Simulation summary

formula, symmetry, case, functional, remark, result
ordered Hf0.5Zr0.5O2, "Pc, No. 7", "vacancy–W complex (V_Zr–W_Hf), ordered alloy", HSE06, the host may rearrange around W_Hf–v_Zr(+1); v_Zr(0) can rearrange into a lower defect; the host may rearrange around v_Zr(0); v_Zr can rearrange into a lower defect; a level of W_Hf–v_Zr may be missing, binding energy (positive if they attract) (Fermi level at the host's own trapped hole's level) -0.26 eV
zinc-blende GaP, F-43m, vacancy of P next to interstitial H, r²SCAN, v_P–H_i can rearrange into a lower defect; v_P can rearrange into a lower defect, binding energy (positive if they attract) (v_P(+1) + H_i(+1) → v_P–H_i(+2)) 1.35 eV; binding energy (positive if they attract) (v_P(-1) + H_i(+1) → v_P–H_i(0)) 2.01 eV; binding energy (positive if they attract) (v_P(0) + H_i(-1) → v_P–H_i(-1)) 1.99 eV
InGaZnO4, "P2/m, No. 10", "H–N complex (H_i–N_O), ordered alloy", r²SCAN, N_O–H_i(+5) may not be converged; N_O(+4) may not be converged, binding energy (positive if they attract) (N_O(+4) + H_i(+1) → N_O–H_i(+5)) -1.53 eV
GaSb, -, vacancy–Be complex (V_Sb–Be_Ga), HSE06, v_Sb can rearrange into a lower defect, binding energy (positive if they attract) (Fermi level at the valence band's top) 0.62 eV; binding energy (positive if they attract) (Fermi level at mid-gap) 0.40 eV; binding energy (positive if they attract) (between neutral defects) 0.91 eV